SevenNet-0 (machine-learned potential) predicts that tetragonal Cs2LuTa2O8 (space group P4/mmm, #123) has a volume of the conventional unit cell (13 atoms) of 230.2 Å³.